Formula & Space group & Functional & Remark & Result & experimental value \\
\hline
orthorhombic PbZrO3 & Amm2, #38 & DFT (r2SCAN) & has imaginary modes & electronic contribution to the dielectric constant 5.49; real part of the refractive index 2.34; birefringence δ 0.084; sub-bandgap reflectance 0.161; optical polarizability 10.5 Å³ per formula unit; highest LO frequency of the IR-active modes 679 1/cm & PbZrO3 (Pbam): electronic permittivity = 4.8, refractive index = 2.16 (at 589 nm, least principal value) \\
monoclinic FeInCrF6 & C2, #5 & hybrid DFT (HSE06) & - & electronic contribution to the dielectric constant 2.57; real part of the refractive index 1.60; birefringence δ 0.012; sub-bandgap reflectance 0.054; optical polarizability 12.1 Å³ per formula unit & - \\
rhombohedral Sc2VMoO6 & R3, #146 & r2SCAN+U and HSE06 & - & electronic contribution to the dielectric constant 5.08; ε_ion 10.2; real part of the refractive index 2.25; birefringence δ 0.029; sub-bandgap reflectance 0.148; optical polarizability 15.7 Å³ per formula unit & - \\
mullite-type Al5O6(BO3) & - & hybrid DFT (HSE06) & - & electronic contribution to the dielectric constant 2.54; real part of the refractive index 1.59; birefringence δ 0.024; sub-bandgap reflectance 0.052; optical polarizability 13.3 Å³ per formula unit & - \\
K2Mn(SO4)2·2H2O & P-1 & hybrid DFT (HSE06) & - & electronic contribution to the dielectric constant 2.33; real part of the refractive index 1.53; birefringence δ 0.046; sub-bandgap reflectance 0.044; optical polarizability 16.5 Å³ per formula unit & - \\
KLi2BO3 & Pnma & DFT (r2SCAN) & - & electronic contribution to the dielectric constant 2.42; ε_ion 6.33; real part of the refractive index 1.55; birefringence δ 0.044; sub-bandgap reflectance 0.047; optical polarizability 6.23 Å³ per formula unit & - \\
triclinic CuWO4 & P-1, #2 & hybrid DFT (HSE06) & - & electronic contribution to the dielectric constant 3.78; real part of the refractive index 1.95; birefringence δ 0.169; sub-bandgap reflectance 0.103; optical polarizability 9.79 Å³ per formula unit & - \\
15R-ZnS & - & hybrid DFT (HSE06) & - & electronic contribution to the dielectric constant 5.12; real part of the refractive index 2.26; birefringence δ 0.019; sub-bandgap reflectance 0.150; optical polarizability 5.41 Å³ per formula unit & ZnS (ZnS type): electronic permittivity = 5.07; ZnS (phase not stated): refractive index = 2.3 (visible spectrum); ZnS (wurtzite, P63mc): size of the birefringence = 0.02 \\